Compound  Symmetry  Method  Result
NaCl-type TlI  -  PBE+SOC  unit cell volume 357.3 Å³; number of atoms in the cell 8; volume per atom 44.67 Å³
anti-ThCr2Si2-type Er2BiO2  -  CHGNet 0.3.0 (machine-learned potential)  unit cell volume 194.6 Å³; number of atoms in the cell 10
In2Al3P5  Imm2, #44  GGA-PBEsol  unit cell volume 444.8 Å³; number of formula units Z 2
LaBrClI  P-1, #2  PET-OMat-S (machine-learned potential)  unit cell volume (Z = 4) 526.6 Å³
BeTe  Fm-3m, #225  PET-OMAD-S (machine-learned potential)  unit cell volume (8 atoms) 149.0 Å³
Hf2Mn5B4  Fmmm  r²SCAN  unit cell volume 495.9 Å³; number of atoms in the cell 44
Ca3TeSe2  P63/mmc, #194  r²SCAN  unit cell volume 338.5 Å³; number of formula units Z 2
CaAs2O6  P-31m, #162  r²SCAN+rVV10  unit cell volume 102.3 Å³; number of formula units Z 1; volume per atom 11.37 Å³